crystal & symmetry & case & theory & remark & result \\
\hline
HgBeSe2 & I-42d & (101) surface, ending in half a plane of Se over Hg, from the bulk band edges & DFT (r2SCAN) & - & surface IP 6.2 eV \\
Hf$_2$InP & P6$_3$/mmc, No. 194 & +1.5% (0001) biaxial strain & SCAN+rVV10 & - & DOS near E$_F$ (about ±0.2 eV) 0.300 states/eV per atom \\
Zr$_2$NiAs$_2$ & P6$_3$/mmc, No. 194 & - & HSE06 + spin-orbit coupling & - & σ/τ at zero doping and T = 300 K 130 ×10¹⁸ per Ω m s; σ/τ at zero doping and T = 600 K 130 ×10¹⁸ per Ω m s; σ/τ at zero doping and T = 900 K 130 ×10¹⁸ per Ω m s \\
KHg(CN)$_2$I & Cmcm, No. 63 & - & hybrid DFT (HSE06) & - & high-frequency dielectric constant 3.27; refractive index (RI) 1.81; Δn 0.133; R (below E$_g$) 0.083; electronic polarizability α$_e$ 17.2 Å³ per formula unit \\
CuCo$_3$(PO$_4$)$_4$ & Pm, No. 6 & - & r2SCAN+U & - & modulus of elasticity in shear 49.2 GPa; Young's modulus E 115 GPa; Poisson's ratio (μ) 0.17; mass density 3.76 g/cm3; bulk modulus under hydrostatic loading 57.6 GPa; universal anisotropy 0.72 \\
YFePd6 & P4/mmm & - & DFT (r2SCAN) & - & optical reflectivity R at 450 nm 58 %; optical reflectivity R at 550 nm 52 %; optical reflectivity R at 633 nm 50 %; optical reflectivity R at 650 nm 51 % \\
VFeZn$_2$ & I4/mmm, No. 139 & - & DFT (r2SCAN) & - & formation energy per atom -0.1 eV atom⁻¹ \\
KLi$_2$PaBr$_8$ & C2/m, No. 12 & - & r2SCAN+rVV10 & - & energy above the hull (EAH) 75 meV atom⁻¹; atomisation energy per atom 3.54 eV atom⁻¹; mass density 3.83 g/cm3; SOC-corrected formation energy -1.641 eV atom⁻¹ \\
Ni$_2$Pd$_2$Si & Cmmm, No. 65 & - & RPA@r2SCAN & - & formation energy per atom -0.2 eV atom⁻¹ \\
Y$_3$Ag$_2$In$_9$ & Immm, No. 71 & - & DFT (r2SCAN) & - & occupation n_5p per In atom 2.2; occupied In 5p band centre relative to E$_F$ -3.32 eV \\
CrSiO3 & #51 & - & PBEsol+DMFT & not the ground state & largest local d moment surviving at long times in the paramagnet 3.899 Bohr magnetons; largest instantaneous d-electron local moment 3.951 Bohr magnetons \\
ScHf3N2 & P-3m1 & - & DFT (r2SCAN) & - & mass density 10.79 g/cm3; energy relative to competing phases 100 meV atom⁻¹; atomisation energy per atom 6.79 eV atom⁻¹; total density of states (TDOS) at E$_F$ 0.79 per eV per atom \\
YVNi$_2$Sn$_2$ & Pmn2$_1$, No. 31 & - & DFT (r2SCAN) & - & occupation n_5s per Sn atom 1.4; occupied Sn 5s band center relative to the valence band maximum -7.61 eV; occupation n_5p per Sn atom 3.1; occupied Sn 5p band center relative to the valence band maximum -2.49 eV \\
Ti$_3$AlC$_4$ & Pm$\bar{3}$m, No. 221 & Si as a dilute alloying solute & DFT (r2SCAN) & it replaces Al & solution energy at the solubility limit 0.50 eV; solute relaxation volume -2.6 Å³ per solute atom \\
KNa$_3$Cd$_4$F$_{12}$ & Im$\bar{3}$, No. 204 & - & DFT (r2SCAN) & - & asymmetry parameter η of the Cd EFG tensor 0.00; V$_{zz}$ at the F nucleus 6.76 ×10²¹ V/m²; asymmetry parameter η of the F EFG tensor 0.23 \\
CsAgSeBr$_6$ & P312, No. 149 & - & r2SCAN+rVV10 & - & occupation n_5p per Cs atom 6.0; occupied Cs 5p band center relative to the valence band maximum -7.55 eV; occupation n_4d per Ag atom 9.9; occupied Ag 4d band center relative to the valence band maximum -1.94 eV; occupation n_4p per Se atom 3.2; occupation n_4p per Br atom 5.4 \\
La3Ag2Ga4 & C2/m & - & DFT (r2SCAN) & - & colour parameter L* 79; redness (a*) 2; b* coordinate in CIELAB colour space 3; CIELAB chroma 4 \\
RbClF6 & R-3 & - & hybrid DFT (HSE06) & - & calculated band gap 4.6 eV \\
Al$_2$Si$_2$O$_5$(OH)$_4$ & P1, No. 1 & - & r2SCAN+rVV10 shifted to the HSE06 gap & - & lowest photon energy with direct absorption coefficient α$_{dir}$ ≥ 1 μm⁻¹ 7.28 eV; calculated onset energy in excess of the band gap E$_g$ 0.21 eV; lowest photon energy with direct absorption coefficient α$_{dir}$ ≥ 10 μm⁻¹ 9.23 eV; coefficient of direct absorption for 589 nm light 0.00 per μm; theoretical maximum power conversion efficiency of a 0.5 μm thick solar cell from direct absorption 0.0 % \\
La$_2$GeWO$_8$ & I$\bar{4}$, No. 82 & electron transport & r2SCAN + spin-orbit coupling & - & maximum power factor divided by relaxation time at room temperature 8.4 ×10¹⁰ W/(m K² s); maximum power factor divided by relaxation time at 600 K 12 ×10¹⁰ W/(m K² s); maximum power factor divided by relaxation time at 900 K 12 ×10¹⁰ W/(m K² s) \\
YNiPt & Imma & - & DFT (r2SCAN) & - & optical reflectivity R at 450 nm 56 %; optical reflectivity R at 550 nm 64 %; optical reflectivity R at 633 nm 61 %; optical reflectivity R at 650 nm 60 % \\
CO2-III & Cmce & at 2 GPa & DD-RSH-CAM & - & calculated smallest direct gap 12.77 eV \\
Sc2CS & P63/mmc & - & r2SCAN+rVV10 & - & formation energy per atom -1.6 eV atom⁻¹ \\
Ce$_2$Tc$_2$Si$_2$C & C2/m, No. 12 & - & DFT (r2SCAN) & - & density of states at the Fermi energy 0.77 per eV per atom \\